First-principles data

Calculations on Sc4YAl3N8 (R3m) with HSE06 yield a calculated bandgap energy of 1.26 eV.